Simulation summary

## PdAu2 (space group I4/mmm)
EAM (force field) results
volume of the unit cell (6 atoms): 97.28 Å³